r²SCAN run on Si2 W1 (space group C2/c, monoclinic), (1 1 -2) face finished: surface energy = 2.15 J/m²
r2SCAN+rVV10 run on InGaAlSb3 (space group Imm2), (010) surface finished: surface energy = 0.65 J/m²
r2SCAN+rVV10 run on ε-Bi2O3 (space group Pccn), (110) surface finished: surface energy = 0.36 J/m²
GGA-PBEsol run on Cu3 Ga1 Li2 (space group R-3m, rhombohedral), (01-12) face finished: surface energy = 1.07 J/m²
SOGGA run on LuAgSn (space group P63mc), (11-20) surface, 9.2 Å film (remark: doubtful: it includes the strain energy of another functional's geometry) finished: surface energy = 1.36 J/m²
r2SCAN+rVV10 run on O2 Ra1 Sc2 (space group I4/mmm, tetragonal), (0 0 1) face finished: surface energy = 0.61 J/m²
r²SCAN run on Ti2Si (space group I4/mcm), (312) surface finished: surface energy = 2.35 J/m²
r²SCAN run on Ag1 Ce1 Se2 (space group I41md, tetragonal), (0 0 1) face (remark: perhaps lowered by a distortion) finished: surface energy = 0.39 J/m²
r²SCAN run on Fe1 Mn3 (space group Pmmm, orthorhombic), (0 1 0) face finished: surface energy = 1.84 J/m²
r2SCAN+rVV10 run on Sb1 Te2 Tl1 (space group R-3m, rhombohedral), (01-18) face finished: surface energy = 0.35 J/m²
r2SCAN+rVV10 run on Ca1 Cu1 La1 Te3 (space group P21/m, monoclinic), (0 1 0) face, 4.3 Å slab finished: surface energy = 0.54 J/m²
r²SCAN run on quaternary Heusler MnCoNiSn, (1 1 0) face finished: surface energy = 1.56 J/m²
vdW-DF3-opt2 run on In3P2Sb (space group Cmc21), (110) surface, 12.7 Å film (remark: doubtful: it includes the strain energy of another functional's geometry) finished: surface energy = 0.53 J/m²
r2SCAN+U run on Mn1 Na5 O4 (space group Pmn21, orthorhombic), (0 1 0) face, terminated by 2 Na over Na finished: surface energy = 0.62 J/m²
LDA run on La1 N2 (space group Fm-3m, cubic), (1 1 0) face, 4.1 Å slab (remark: doubtful: it includes the strain energy of another functional's geometry) finished: surface energy = -1.81 J/m²
r²SCAN run on Al2 Hg1 O6 Si1 (space group P21/c, monoclinic), (1 0 -1) face finished: surface energy = 0.93 J/m²
AM05 run on HfCuSiAs (space group P4/nmm), (100) surface, 5.4 Å film (remark: doubtful: it includes the strain energy of another functional's geometry) finished: surface energy = 2.06 J/m²
EAM (force field) run on Co1 Cu4 Ni1 (space group Cm, monoclinic), (0 1 0) face, 7.4 Å slab finished: surface energy = 1.83 J/m²
r²SCAN run on Li1 Nb2 O5 (space group P1, triclinic), (-1 1 1) face (remark: may be polar) finished: surface energy = 0.91 J/m²
BEEF-vdW run on As1 Cu1 Mg1 (space group P63mc, hexagonal), (10-10) face, 10.6 Å slab (remark: doubtful: it includes the strain energy of another functional's geometry) finished: surface energy = 0.94 J/m²
r²SCAN run on TaNiP (space group Pnma), (210) surface, ending in P over Ta finished: surface energy = 1.72 J/m²
r2SCAN+rVV10 run on Ag1 As1 Mn4 Te3 (space group Pmm2, orthorhombic), (0 1 3) face finished: surface energy = 0.48 J/m²
r²SCAN run on As7 In8 Rb1 Te2 (space group P-4m2, tetragonal), (0 0 1) face finished: surface energy = 0.27 J/m²
PET-MAD-S 1.6 (machine-learned potential) run on Bi2 Rh2 Y1 (space group Pmmn, orthorhombic), (0 1 0) face, 7.1 Å slab finished: surface energy = 0.79 J/m²
r²SCAN run on Ba3 N2 O1 Zn1 (space group P4/mmm, tetragonal), (1 0 0) face, terminated by half a layer of Ba2O over BaZnN2 (remark: The ionisation energy lies outside the usual range, so it may be wrong) finished: surface energy = 0.53 J/m²
r²SCAN run on B2 Li2 Na2 O5 (space group Cmcm, orthorhombic), (1 0 0) face, terminated by B2 Li2 Na2 O5 over B2 Li2 Na2 O5 finished: surface energy = 0.67 J/m²
r²SCAN run on La16RhSi11 (space group P-4), (211) surface finished: surface energy = 0.96 J/m²
r2SCAN+rVV10 run on Sb2 Se2 Te1 (space group R3m, rhombohedral), (11-20) face finished: surface energy = 0.48 J/m²
MACE-MPA-0 (machine-learned potential) run on Mn2Fe5Al (space group I4/mmm), (100) surface, 3.9 Å film finished: surface energy = 2.11 J/m²
r2SCAN+U run on Ni2GeO4 (space group Fd-3m), (311) surface finished: surface energy = 1.84 J/m²
r²SCAN run on In8 Li1 Pd6 (space group Pm-3m, cubic), (2 1 0) face finished: surface energy = 0.94 J/m²
r²SCAN run on GaVO4 (space group P3121), (01-12) surface finished: surface energy = 0.70 J/m²